Calculated properties

Task: estimate the vdW-DF2 result for GdAl2 (Fd-3m).
Answer: cell volume V (24 atoms) 514.3 Å³ and volume per atom 21.43 Å³

Q: What does SOGGA give for CuZrGeAs (P4/nmm, tetragonal)?
A: The cell volume V is 128.2 Å³ and the number of atoms in the cell is 8.